Simulation summary

ScPuCl6 (space group C2/m); r2SCAN+rVV10; intralayer electron effective mass: 6.2 m_e; m*_DOS (electrons): 10 m_e; effective density of states for electrons at T = 300 K: 8.1e+20 cm⁻³; separation between the lowest conduction band and the next one of the same spin: 0.00 eV; opposite-spin CB edge relative to the overall CB minimum: 0.99 eV; effective hole mass for density of states calculations: 20 m_e
Na2Pb2O3 (space group C2/m); r2SCAN+rVV10; intralayer electron effective mass: 0.67 m_e; m*_DOS (electrons): 1.3 m_e; effective density of states for electrons at T = 300 K: 3.9e+19 cm⁻³; energy separation to the next conduction band: 1.38 eV; hole mass: 1.5 m_e; hole eff. mass (in-plane): 4.5 m_e
Ba4In2O7 (space group Cmcm); r2SCAN+rVV10; intralayer electron effective mass: 0.41 m_e; m*_DOS (electrons): 0.45 m_e; effective density of states for electrons at T = 300 K: 7.6e+18 cm⁻³; energy separation to the next conduction band: 0.69 eV; hole mass: 2.9 m_e; hole eff. mass (in-plane): 1.9 m_e
LiBNH5 (space group Pbca); r2SCAN+rVV10; intralayer electron effective mass: 0.63 m_e; m*_DOS (electrons): 0.60 m_e; effective density of states for electrons at T = 300 K: 1.2e+19 cm⁻³; energy separation to the next conduction band: 0.63 eV; hole mass: 2.6 m_e; hole eff. mass (in-plane): 1.9 m_e
Ba(OH)Cl·4H2O (space group P-1); r2SCAN+rVV10; intralayer electron effective mass: 0.50 m_e; m*_DOS (electrons): 0.53 m_e; effective density of states for electrons at T = 300 K: 9.6e+18 cm⁻³; energy separation to the next conduction band: 1.83 eV; hole mass: 10 m_e; hole eff. mass (in-plane): 8.3 m_e
CaUBr6 (space group C2/c); r2SCAN+rVV10; intralayer electron effective mass: 20 m_e; m*_DOS (electrons): 14 m_e; effective density of states for electrons at T = 300 K: 1.4e+21 cm⁻³; separation between the lowest conduction band and the next one of the same spin: 0.00 eV; opposite-spin CB edge relative to the overall CB minimum: 0.86 eV; hole mass: 20 m_e
Sc2PuI6 (space group C2/m); r2SCAN+rVV10; intralayer electron effective mass: 3.8 m_e; m*_DOS (electrons): 6.6 m_e; effective density of states for electrons at T = 300 K: 4.3e+20 cm⁻³; separation between the lowest conduction band and the next one of the same spin: 0.00 eV; hole mass: 1.5 m_e; hole eff. mass (in-plane): 2.1 m_e
BeBrF (space group P21/c); r2SCAN+rVV10; intralayer electron effective mass: 0.42 m_e; m*_DOS (electrons): 0.43 m_e; effective density of states for electrons at T = 300 K: 7e+18 cm⁻³; energy separation to the next conduction band: 0.85 eV; hole mass: 3.3 m_e; hole eff. mass (in-plane): 2.2 m_e
alpha-TiNBr; r2SCAN+rVV10; intralayer electron effective mass: 0.28 m_e; m*_DOS (electrons): 1.3 m_e; effective density of states for electrons at T = 300 K: 3.6e+19 cm⁻³; energy separation to the next conduction band: 1.26 eV; hole mass: 0.40 m_e; hole eff. mass (in-plane): 0.27 m_e
Al2S3 (space group Cmc21); r2SCAN+rVV10; intralayer electron effective mass: 0.52 m_e; m*_DOS (electrons): 0.93 m_e; effective density of states for electrons at T = 300 K: 2.3e+19 cm⁻³; energy separation to the next conduction band: 1.07 eV; hole mass: 1.4 m_e; hole eff. mass (in-plane): 3.0 m_e
GdIrCl6 (space group C2); r2SCAN+rVV10; intralayer electron effective mass: 5.3 m_e; m*_DOS (electrons): 4.4 m_e; effective density of states for electrons at T = 300 K: 2.3e+20 cm⁻³; separation between the lowest conduction band and the next one of the same spin: 0.09 eV; opposite-spin CB edge relative to the overall CB minimum: 0.07 eV; hole mass: 2.8 m_e
TmBiCl6 (space group C2); r2SCAN+rVV10; intralayer electron effective mass: 3.7 m_e; m*_DOS (electrons): 6.1 m_e; effective density of states for electrons at T = 300 K: 3.8e+20 cm⁻³; energy separation to the next conduction band: 0.25 eV; hole mass: 3.3 m_e; hole eff. mass (in-plane): 3.4 m_e